DFT results

[r2SCAN meta-GGA] Ca2AuSi2 (C2/m): density = 4.96 g/cm³, formation energy with respect to competing phases = 18 meV atom⁻¹, cohesion energy = 4.07 eV atom⁻¹, DOS(E_F) = 0.32 per eV per atom
[r2SCAN meta-GGA] Al2Ir2Sc (P4/mbm, No. 127): n(Sc 3d) per atom summed over filled states = 1.8, DOS-weighted average of E − E_F over occupied Sc 3d states = -2.38 eV, n(Ir 5d) per atom summed over filled states = 8.2, DOS-weighted average of E − E_F over occupied Ir 5d states = -3.21 eV, n(Al 3p) per atom summed over filled states = 2.2, DOS-weighted average of E − E_F over occupied Al 3p states = -4.42 eV
[r2SCAN meta-GGA] rock-salt scandium monoselenide (Fm-3m, No. 225), Ba as a dilute alloying solute (remark: it replaces Sc): solution enthalpy at the solid solubility limit = 1.62 eV, ΔV on adding the solute = 27.5 Å³ per solute atom
[r2SCAN+rVV10] Y(0001) on Li3PO4(010) (lithiophosphate structure): equilibrium interface separation d_eq = 2.63 Å
[r2SCAN+U] MoP2O7 (P21, No. 4): first-neighbor distance r(P–O) = 1.49 Å, first-neighbor distance r(Mo–O) = 1.99 Å
[r2SCAN meta-GGA] Cu3CeCs2F12 (R-3m, No. 166): energy above the convex hull = 19 meV atom⁻¹, cohesion energy = 4.26 eV atom⁻¹, density = 4.45 g/cm³
[r2SCAN meta-GGA] Au2Na2SeS (Amm2, No. 38): energy above the convex hull = 27 meV atom⁻¹, cohesion energy = 3.15 eV atom⁻¹, density = 6.29 g/cm³, formation energy per atom including spin-orbit coupling = -0.723 eV atom⁻¹
[r2SCAN+rVV10] CrTlGeTe3 (P21/m, No. 11): resistivity × MFP, worst axis = 668 ×10⁻¹⁶ Ω m², spin polarization of the current = 99 %
[r2SCAN meta-GGA] GaIn2Ag8 (C2/m, No. 12): ⟨V_Bader⟩(Ag) = 18.1 Å3, ⟨V_Bader⟩(In) = 18.9 Å3, ⟨V_Bader⟩(Ga) = 16.0 Å3
[r2SCAN meta-GGA] Al2Ni7Ba3 (R-3m, No. 166): imaginary part of the dielectric constant due to interband transitions at 0.5 eV = 86, imaginary part of the dielectric constant due to interband transitions at 0.75 eV = 45, imaginary part of the dielectric constant due to interband transitions at 1 eV = 26, imaginary part of the dielectric constant due to interband transitions at 1.25 eV = 24, imaginary part of the dielectric constant due to interband transitions at 1.5 eV = 20, imaginary part of the dielectric constant due to interband transitions at 2 eV = 13
[r2SCAN+rVV10] C18H18Eu2N2O22 (P-1): n(N 2p) per atom summed over filled states = 3.5, barycentre of the filled part of the N 2p band referenced to the valence band edge E_v = -6.62 eV, n(H 1s) per atom summed over filled states = 0.5, barycentre of the filled part of the H 1s band referenced to the valence band edge E_v = -6.67 eV, n(Eu 5d) per atom summed over filled states = 1.1, barycentre of the filled part of the Eu 5d band referenced to the valence band edge E_v = -4.12 eV
[r2SCAN+U] Rb2Mn(SO4)F3 (P21/c): maximum spin moment within an atomic sphere = 3.27 Bohr magnetons, average spin splitting within 1 eV below the valence band maximum = 0.001 eV, average spin splitting within 1 eV above the conduction band minimum = 0.002 eV, energy of the lowest competing magnetic order relative to the lowest altermagnetic order = 0.0 meV per magnetic atom